Calculations on conduction electrons in zinc oxide (P6$_{3}$mc) with r²SCAN with spin–orbit coupling yield a 900 K Seebeck coefficient when doped to 1e+18 carriers per cubic centimeter of -431 μV K⁻¹, a 900 K Seebeck coefficient when doped to 1e+19 carriers per cubic centimeter of -241 μV K⁻¹ and a 900 K Seebeck coefficient when doped to 1e+20 carriers per cubic centimeter of -92 μV K⁻¹.
With r²SCAN with spin–orbit coupling, we obtain for hole transport in KCa$_{4}$(BO$_{3}$)$_{3}$ (Ama2) (remark: The holes are so heavy that they may hop rather than move in bands, which the calculation assumes) a 900 K Seebeck coefficient when doped to 1e+18 carriers per cubic centimeter of 765 μV K⁻¹, a 900 K Seebeck coefficient when doped to 1e+19 carriers per cubic centimeter of 567 μV K⁻¹, a 900 K Seebeck coefficient when doped to 1e+20 carriers per cubic centimeter of 368 μV K⁻¹ and a 900 K Seebeck coefficient when doped to 1e+21 carriers per cubic centimeter of 166 μV K⁻¹.
With r²SCAN with spin–orbit coupling, we obtain for hole transport in Sr$_{3}$AgSbO$_{6}$ (R-3c) (remark: The holes are so heavy that they may hop rather than move in bands, which the calculation assumes) a 900 K Seebeck coefficient when doped to 1e+18 carriers per cubic centimeter of 827 μV K⁻¹, a 900 K Seebeck coefficient when doped to 1e+19 carriers per cubic centimeter of 628 μV K⁻¹, a 900 K Seebeck coefficient when doped to 1e+20 carriers per cubic centimeter of 430 μV K⁻¹ and a 900 K Seebeck coefficient when doped to 1e+21 carriers per cubic centimeter of 230 μV K⁻¹.
With HSE06 with spin–orbit coupling, we obtain for electrons in SrCa2Te3 (P-3m1) a 900 K Seebeck coefficient when doped to 1e+18 carriers per cubic centimeter of -621 μV K⁻¹, a 900 K Seebeck coefficient when doped to 1e+19 carriers per cubic centimeter of -424 μV K⁻¹, a 900 K Seebeck coefficient when doped to 1e+20 carriers per cubic centimeter of -232 μV K⁻¹ and a 900 K Seebeck coefficient when doped to 1e+21 carriers per cubic centimeter of -78 μV K⁻¹.
With r²SCAN with spin–orbit coupling, we obtain for hole transport in In$_{3}$AsSe$_{3}$ (Cm) (remark: The undoped crystal's own electrons and holes change the coefficient by 10 μV/K or more up to 10¹⁸ per cm³ at 600 K and up to 10¹⁹ at 900 K, and the second set's often at heavier doping and lower temperature too. Those values, of which some even have their sign reversed, hang on the gap, and on giving electrons and holes the same relaxation time. r2SCAN usually makes a gap too narrow. HSE06 gives these bands a gap of 0.91 eV) a 900 K Seebeck coefficient when doped to 1e+18 carriers per cubic centimeter of -160 μV K⁻¹, a 900 K Seebeck coefficient when doped to 1e+19 carriers per cubic centimeter of 227 μV K⁻¹, a 900 K Seebeck coefficient when doped to 1e+20 carriers per cubic centimeter of 284 μV K⁻¹ and a 900 K Seebeck coefficient when doped to 1e+21 carriers per cubic centimeter of 90 μV K⁻¹.
With HSE06 with spin–orbit coupling, we obtain for conduction electrons in cadmium germanium nitride (I-42d) a 900 K Seebeck coefficient when doped to 1e+18 carriers per cubic centimeter of -417 μV K⁻¹, a 900 K Seebeck coefficient when doped to 1e+19 carriers per cubic centimeter of -227 μV K⁻¹ and a 900 K Seebeck coefficient when doped to 1e+20 carriers per cubic centimeter of -81 μV K⁻¹.
Calculations on conduction electrons in Ga$_{2}$SnTe (I-42d) with r²SCAN with spin–orbit coupling (remark: The undoped crystal's own electrons and holes change the coefficient by 10 μV/K or more up to 10¹⁸ per cm³ at 600 K and up to 10¹⁹ at 900 K, and the second set's often at heavier doping and lower temperature too. Those values hang on the gap, and on giving electrons and holes the same relaxation time. r2SCAN usually makes a gap too narrow. HSE06 gives these bands a gap of 0.56 eV) yield a 900 K Seebeck coefficient when doped to 1e+18 carriers per cubic centimeter of -205 μV K⁻¹, a 900 K Seebeck coefficient when doped to 1e+19 carriers per cubic centimeter of -268 μV K⁻¹ and a 900 K Seebeck coefficient when doped to 1e+20 carriers per cubic centimeter of -194 μV K⁻¹.
With HSE06 with spin–orbit coupling, we obtain for holes in YAgO2 (P63/mmc) a 900 K Seebeck coefficient when doped to 1e+18 carriers per cubic centimeter of 864 μV K⁻¹, a 900 K Seebeck coefficient when doped to 1e+19 carriers per cubic centimeter of 666 μV K⁻¹, a 900 K Seebeck coefficient when doped to 1e+20 carriers per cubic centimeter of 467 μV K⁻¹ and a 900 K Seebeck coefficient when doped to 1e+21 carriers per cubic centimeter of 267 μV K⁻¹.
Calculations on hole transport in Li$_{8}$Pb$_{3}$ (R-3m) with r²SCAN with spin–orbit coupling (remark: The undoped crystal's own electrons and holes change the coefficient by 10 μV/K or more up to 10²⁰ per cm³ at 300 K, up to 10²¹ at 600 K and up to 10²¹ at 900 K, and the second set's often at heavier doping and lower temperature too. Those values hang on the overlap, and on giving electrons and holes the same relaxation time. r2SCAN can close a real gap. HSE06 gives these bands no gap) yield a 900 K Seebeck coefficient when doped to 1e+18 carriers per cubic centimeter of 6 μV K⁻¹, a 900 K Seebeck coefficient when doped to 1e+19 carriers per cubic centimeter of 6 μV K⁻¹ and a 900 K Seebeck coefficient when doped to 1e+20 carriers per cubic centimeter of 6 μV K⁻¹.
Calculations on holes in SrHfO3 (Imma) with r²SCAN with spin–orbit coupling yield a 900 K Seebeck coefficient when doped to 1e+18 carriers per cubic centimeter of 887 μV K⁻¹, a 900 K Seebeck coefficient when doped to 1e+19 carriers per cubic centimeter of 689 μV K⁻¹, a 900 K Seebeck coefficient when doped to 1e+20 carriers per cubic centimeter of 491 μV K⁻¹ and a 900 K Seebeck coefficient when doped to 1e+21 carriers per cubic centimeter of 294 μV K⁻¹.
With r²SCAN with spin–orbit coupling, we obtain for conduction electrons in monteponite (cadmium oxide) (remark: The undoped crystal's own electrons and holes change the coefficient by 10 μV/K or more up to 10¹⁸ per cm³ at 300 K, up to 10¹⁹ at 600 K and up to 10¹⁹ at 900 K, and the second set's often at heavier doping and lower temperature too. Those values hang on the gap, and on giving electrons and holes the same relaxation time. r2SCAN usually makes a gap too narrow. HSE06 gives these bands a gap of 0.88 eV) a 900 K Seebeck coefficient when doped to 1e+18 carriers per cubic centimeter of -2 μV K⁻¹, a 900 K Seebeck coefficient when doped to 1e+19 carriers per cubic centimeter of -17 μV K⁻¹ and a 900 K Seebeck coefficient when doped to 1e+20 carriers per cubic centimeter of -64 μV K⁻¹.
Calculations on conduction electrons in beta-strontium cyanamide with HSE06 with spin–orbit coupling yield a 900 K Seebeck coefficient when doped to 1e+18 carriers per cubic centimeter of -568 μV K⁻¹, a 900 K Seebeck coefficient when doped to 1e+19 carriers per cubic centimeter of -370 μV K⁻¹ and a 900 K Seebeck coefficient when doped to 1e+20 carriers per cubic centimeter of -183 μV K⁻¹.
With r²SCAN with spin–orbit coupling, we obtain for hole transport in NaHg$_{2}$O$_{2}$I (P6$_{2}$22) a 900 K Seebeck coefficient when doped to 1e+18 carriers per cubic centimeter of 746 μV K⁻¹, a 900 K Seebeck coefficient when doped to 1e+19 carriers per cubic centimeter of 548 μV K⁻¹, a 900 K Seebeck coefficient when doped to 1e+20 carriers per cubic centimeter of 350 μV K⁻¹ and a 900 K Seebeck coefficient when doped to 1e+21 carriers per cubic centimeter of 160 μV K⁻¹.
With r²SCAN with spin–orbit coupling, we obtain for conduction electrons in PdSb$_{2}$S$_{4}$ (P2$_{1}$/c) (remark: The undoped crystal's own electrons and holes change the coefficient by 10 μV/K or more up to 10¹⁹ per cm³ at 900 K, and the second set's often at heavier doping and lower temperature too. Those values hang on the gap, and on giving electrons and holes the same relaxation time. r2SCAN usually makes a gap too narrow. HSE06 gives these bands a gap of 1.40 eV) a 900 K Seebeck coefficient when doped to 1e+18 carriers per cubic centimeter of -120 μV K⁻¹, a 900 K Seebeck coefficient when doped to 1e+19 carriers per cubic centimeter of -520 μV K⁻¹, a 900 K Seebeck coefficient when doped to 1e+20 carriers per cubic centimeter of -358 μV K⁻¹ and a 900 K Seebeck coefficient when doped to 1e+21 carriers per cubic centimeter of -169 μV K⁻¹.
With r²SCAN with spin–orbit coupling, we obtain for hole transport in strontium dodecahydro-closo-dodecaborate (P31c) (remark: The holes are so heavy that they may hop rather than move in bands, which the calculation assumes) a 900 K Seebeck coefficient when doped to 1e+18 carriers per cubic centimeter of 867 μV K⁻¹, a 900 K Seebeck coefficient when doped to 1e+19 carriers per cubic centimeter of 668 μV K⁻¹, a 900 K Seebeck coefficient when doped to 1e+20 carriers per cubic centimeter of 470 μV K⁻¹ and a 900 K Seebeck coefficient when doped to 1e+21 carriers per cubic centimeter of 270 μV K⁻¹.
With r²SCAN with spin–orbit coupling, we obtain for hole transport in strontium nitride fluoride (Fd-3m) (remark: The holes are so heavy that they may hop rather than move in bands, which the calculation assumes) a 900 K Seebeck coefficient when doped to 1e+18 carriers per cubic centimeter of 954 μV K⁻¹, a 900 K Seebeck coefficient when doped to 1e+19 carriers per cubic centimeter of 764 μV K⁻¹, a 900 K Seebeck coefficient when doped to 1e+20 carriers per cubic centimeter of 566 μV K⁻¹ and a 900 K Seebeck coefficient when doped to 1e+21 carriers per cubic centimeter of 369 μV K⁻¹.